First-principles data

formula, space group, case, functional, remark, result
C12H12CdCl2N2, C2/c, -, HSE06, -, theoretical least direct gap 3.69 eV; theoretical band gap with spin-orbit coupling 3.69 eV
WMoO6, P21/c, -, r2SCAN, no self-trapped carrier was found, electron self-trapping energy 0.00 eV
TaCu2Al5, "I4/mmm, no. 139", at 6 gigapascals, EAM (force field), -, shear modulus (Hill average) 34.06 GPa; Young's modulus (Hill average) 93.68 GPa; elastic constant C11 145.7 GPa; elastic constant C12 121.0 GPa; elastic constant C13 114.5 GPa; elastic constant C33 135.8 GPa
Ba8Cu3In4N5, "Immm, no. 71", -, r2SCAN+rVV10, -, mean Bader charge (Ba) 1.24 e; mean Bader charge (Cu) 0.17 e; mean Bader charge (In) -0.56 e; mean Bader charge (N) -1.64 e